triclinic F9O3V4 in P1 was studied in r2SCAN+U shifted to the HSE06 gap, where its long-wavelength index of refraction equals 1.93, its high-frequency dielectric constant ε∞ equals 3.71, its refractive index at a wavelength of 589 nm equals 2.09, its birefringence in the long-wavelength limit equals 0.293, its Δn at 589 nm equals 0.428 and its threshold energy for direct absorption of 1 per micrometer equals 2.67 eV.